{"formula": "BaPtZnGa₂", "sg": "I4̄m2", "xc": "r²SCAN", "E_form [eV/atom]": -0.59}
{"formula": "Ca₂GeS₄", "sg": "Ama2", "xc": "r²SCAN", "hole effective mass along the a axis [m_e]": 0.89, "mh* along b [m_e]": 1.3, "hole effective mass along c [m_e]": 4.0}
{"formula": "Mg₃HfNi₄", "sg": "P4/mmm", "xc": "r²SCAN", "total DOS at the Fermi energy calculated with SOC [per eV per atom]": 0.42, "atomisation energy per atom including spin-orbit effects [eV/atom]": 3.87}
{"formula": "Hf₄O", "sg": "P3̄m1", "xc": "GGA-PBEsol", "total magnetic moment per atom [μB/atom]": 0.00}
{"formula": "RhPt₂Zn₄", "sg": "I4/mmm", "xc": "r²SCAN", "imaginary part of the dielectric constant due to interband transitions at 3 eV": 11, "imaginary part of the dielectric constant due to interband transitions at 5 eV": 5.7}
{"formula": "Zr₅GaSb₂", "sg": "I4/mcm", "xc": "r²SCAN", "orbital-resolved DOS at EF for Zr 4d (eV⁻¹ per Zr atom)": 0.71, "orbital-resolved DOS at EF for Ga 4s (eV⁻¹ per Ga atom)": 0.004, "orbital-resolved DOS at EF for Ga 4p (eV⁻¹ per Ga atom)": 0.12, "orbital-resolved DOS at EF for Sb 5s (eV⁻¹ per Sb atom)": 0.008, "orbital-resolved DOS at EF for Sb 5p (eV⁻¹ per Sb atom)": 0.072}
{"formula": "NaCl-type BaS", "case": "T = 600 K", "xc": "r2SCAN+rVV10", "heat-carrier mean free path (median) [nm]": 45, "median heat-carrier speed [km s⁻¹]": 2.0, "thermal-conductivity-weighted median phonon lifetime [ps]": 20}
{"formula": "rhombohedral Bi₂Te₃(0001) surface", "xc": "r²SCAN", "surface ionisation energy [eV]": 5.67, "lab value": "Bi2Te3 (R-3m): surface ionisation energy = 5.3 eV (photoemission threshold)"}
{"formula": "HfPtZn(021) surface", "sg": "Cmcm", "xc": "GGA-PBEsol", "E_surf [J/m²]": 1.96}
{"formula": "C28H24Cd2N6O12", "sg": "P-1", "xc": "r2SCAN+rVV10", "hole mass 8° off the a-axis [m_e]": 2.2, "hole effective mass at 15 degrees from the crystallographic c direction [m_e]": 18, "hole effective mass at 13° from the normal to the ac plane [m_e]": 45}
{"formula": "Eu₂GeI₆", "sg": "P3̄1m", "xc": "r2SCAN+rVV10", "separation of the two highest valence bands in the VBM spin channel [eV]": 0.00, "separation of the valence-band edges of the two spin channels [eV]": 2.20}
{"formula": "Ag₂GaSnSe₄", "sg": "I4̄", "xc": "r2SCAN+rVV10", "plasma energy [eV]": 1.59, "vF,rms [×10⁵ m/s]": 2.17, "ρ·λ [×10⁻¹⁶ Ω m²]": 46.7, "lowest Drude plasma frequency [eV]": 1.15, "maximum plasma frequency [eV]": 1.77, "ρ × λ (best axis) [×10⁻¹⁶ Ω m²]": 38.8}
{"formula": "La5GeSi2", "sg": "I4/mcm", "xc": "r²SCAN", "shear elastic modulus [GPa]": 28.3, "modulus of elasticity [GPa]": 72.2, "Poisson's ratio σ": 0.27, "mass density [g/cc]": 5.99, "inverse volume compressibility [GPa]": 51.4, "universal anisotropic index": 0.28}
{"formula": "BaCaBi", "sg": "I4/mmm", "xc": "r2SCAN+rVV10", "mass density [g/cc]": 5.50, "ΔE vs. competing phases [meV/atom]": -56, "atomization energy per atom [eV/atom]": 3.38, "total density of states (TDOS) at EF [per eV per atom]": 0.13}
{"formula": "HfSnO₄", "sg": "Cmmm", "case": "T = 300 K", "xc": "r²SCAN", "lattice thermal conductivity κL in the a direction [W m⁻¹ K⁻¹]": 27, "κ_lat (b axis) [W m⁻¹ K⁻¹]": 25, "κph ∥ c [W m⁻¹ K⁻¹]": 47}
{"formula": "HfTi₄Mn", "sg": "C2/m", "xc": "r²SCAN", "σ_abs/V for a small spherical nanoparticle in water at λ = 400–700 nm [μm²/μm³]": 10, "σ_abs/V for a small spherical nanoparticle in water at λ = 700–1350 nm [μm²/μm³]": 3.9}
{"formula": "perovskite SrMoO₃(111) surface", "sg": "Pm3̄m", "case": "outermost layer half a plane of Mo, subsurface SrO₃", "xc": "r²SCAN", "E_vac − EF [eV]": 3.28}
{"formula": "Ga₂VMoO₆(110) surface", "sg": "C2/c", "case": "outermost layer O, subsurface V", "xc": "r2SCAN+U", "μ_loc (topmost V atoms) [Bohr magnetons]": 1.40, "μ_loc (topmost Mo atoms) [Bohr magnetons]": 1.59}
{"formula": "Sc₃HfCu₂(110) surface", "sg": "P4/mmm", "case": "9.0 Å thin film", "xc": "HSE", "remark": "doubtful: it includes the strain energy of another functional's geometry", "E_surf [J/m²]": 1.34}
{"formula": "BaPt₂Ga₂(100) surface", "sg": "P2₁/c", "case": "outermost layer Ga, subsurface Pt and Ba", "xc": "r²SCAN", "scalar surface stress ½ Tr f (positive if tensile) [N/m]": 0.9}
{"formula": "3R-WS₂", "case": "uniaxial ε_[11̄00] = +2.4%, ε⊥ = 0", "xc": "HSE06+D3(BJ)", "calculated bandgap energy [eV]": 1.36, "lab value": "unstrained WS2 (3R, R3m): optical gap = 2.07 eV"}
{"formula": "MgSc2O4", "sg": "Fd-3m", "case": "(100) surface, ending in half a plane of Mg over Sc2O4", "xc": "r²SCAN", "E_surf [J/m²]": 1.37}
{"formula": "Ni₃Pd₂AuSe₈", "sg": "R3m", "xc": "r²SCAN", "NN Ni–Se separation [Å]": 2.42, "NN Pd–Se separation [Å]": 2.47, "NN Au–Se separation [Å]": 2.49}
{"formula": "MgLaCu2Zn2", "sg": "P-3m1", "xc": "r²SCAN", "lowest zone-centre optic mode frequency (negative when imaginary) [cm⁻¹]": 61.84}
{"formula": "baddeleyite (ZrO₂)", "case": "niobium–hydrogen complex (Nb_Zr–Hᵢ)", "xc": "HSE", "remark": "shallow levels aren't counted", "most positive stable net charge [e]": 2, "lowest stable q [e]": -2}
{"formula": "NaAlNpO5", "sg": "C2/c", "xc": "r²SCAN", "ΔE_hull [meV/atom]": 76, "atomization energy per atom [eV/atom]": 5.82, "mass density [g/cc]": 5.49, "SOC-corrected formation energy [eV/atom]": -2.950}
{"formula": "Ga₂SeTe₂", "sg": "Cc", "xc": "OFR2", "orientationally averaged effective hole mass (harmonic average) [m_e]": 0.431}
{"formula": "alpha-Li₃BO₃", "case": "oxygen-site nitrogen (N_O), 4e (0.14, 0.17, 0.72), under optimal growth conditions for forming this defect", "xc": "r2SCAN with HSE06 band edges", "formation energy at the VBM for charge state 0 [eV]": 1.97, "formation energy at the VBM for charge state -1 [eV]": 5.26}
{"formula": "Cs₂RbZnF₆", "sg": "Fm3̄m", "xc": "r²SCAN", "net magnetization [T]": 0.061, "spin polarization ratio at the Fermi level [%]": -100}
{"formula": "(H₃O)SO₃Cl", "sg": "Pnma", "xc": "r2SCAN+rVV10", "hole effective mass along the a axis [m_e]": 4.3, "mh* along b [m_e]": 5.4, "hole effective mass along c [m_e]": 9.2}
{"formula": "GaH₄Br", "sg": "P1", "xc": "r2SCAN+rVV10", "ΔE_hull [meV/atom]": 89, "atomization energy per atom [eV/atom]": 2.43, "mass density [g/cc]": 2.45}
{"formula": "W₃Al₂Si₄", "sg": "C2", "xc": "PET-MAD-S 1.6 (machine-learned potential)", "E_form [eV/atom]": -0.30}